NaSrSmCl6 (P-31c) was studied in HSE06 (remark: 4f levels left out), where its calculated direct gap E_g^dir equals 6.49 eV.